Calculated properties

1. ZrPtSSe3 [Cm], sheet, 2 layers: HSE06+D3 (remark: doubtful) VBM depth below vacuum 5.58 eV
2. Sr3BeO4 [Pbcm, No. 57], (100) surface: r²SCAN+rVV10 VBM depth below vacuum 4.51 eV
3. chromium vanadate-III, (010) surface, a half layer of Cr termination above 2 O, from the bulk band edges: HSE06 VBM depth below vacuum 8.99 eV
4. Sr3CaGe2 [Ibam, No. 72], (121) surface, Sr termination above Sr and SrCa, from the bulk band edges: HSE06 VBM depth below vacuum 2.55 eV
5. Sr3CuRhO6 [C2/c, No. 15], (11-1) surface, Sr termination above Sr and 2 O, from the bulk band edges: HSE06 VBM depth below vacuum 3.70 eV
6. Ni(OH)2 [P-3m1], (0001) surface: r²SCAN+U+rVV10 VBM depth below vacuum 3.50 eV
7. lanthanum chromite (LaCrO3) [Pnma, No. 62], (100) surface, 2 O termination above La, from the bulk band edges: r²SCAN+U VBM depth below vacuum 5.36 eV
8. MgHgS2 [R-3m, No. 166], (11-20) surface, d_slab = 7.9 Å: TASK VBM depth below vacuum 6.34 eV
9. Cr2SiO4 [Fddd], (010) surface, ending in CrO2 over Si, from the bulk band edges: HSE06 VBM depth below vacuum 6.73 eV
10. CdHg2S2Se [Cmc2_1, No. 36], (010) surface, d_slab = 3.6 Å: HSE06 VBM depth below vacuum 5.95 eV
11. Cd2BeO3 [Cmc2_1, No. 36], (310) surface, O termination above Cd, from the bulk band edges: HSE06 VBM depth below vacuum 6.20 eV
12. La6OsI10 [P-1], (010) surface, ending in I over I and LaI, from the bulk band edges: HSE06 VBM depth below vacuum 4.30 eV
13. Ba3Bi2(PO4)4 [C2/c, No. 15], (100) surface: r²SCAN VBM depth below vacuum 4.84 eV
14. Cu2MgGeSe4 [I-42m, No. 121], (110) surface, Se termination above 2 Cu, from the bulk band edges: HSE06 VBM depth below vacuum 6.27 eV
15. Be2ZnP2 [P-4m2, No. 115], (100) surface: r²SCAN VBM depth below vacuum 4.61 eV
16. barium hexafluorogermanate (BaGeF6) [R-3m, No. 166], (10-10) surface, F (out of 3 F) termination above 2 F (out of 3 F) and BaGe, from the bulk band edges: r²SCAN VBM depth below vacuum 9.62 eV